First-principles data

formula; space group; theory; CIELAB lightness L*; CIELAB a*; CIELAB b* (+ yellow, − blue); CIELAB chroma
AuGaSr; P63/mmc; r²SCAN; 82; 1; 4; 4
CScSnZr; P63mc; r²SCAN; 77; 0.00; 4; 4